DFT results

| crystal | space group | theory | result |
|---|---|---|---|
| KCu4S3 | P4/mmm | DFT-r2SCAN | ωp 2.2 eV; rms electron speed at EF 0.28 ×10⁶ m/s; ħω_ln 11 meV; Allen–Dynes root-mean-square phonon frequency ω2 16 meV; λ⟨ω²⟩ 72 meV²; energy below which phonons contribute 50% of the EPC constant λ 10 meV |
| LaCu4P3 | #129 | DFT-r2SCAN | ωp 3.0 eV; rms electron speed at EF 0.59 ×10⁶ m/s; density of states at the Fermi level for both spins 0.15 per eV per atom; electron–phonon mass-enhancement parameter λ 0.24; electron-phonon coupling parameter for transport 0.26; median phonon energy weighted by α_tr²F(ω)/ω 16 meV |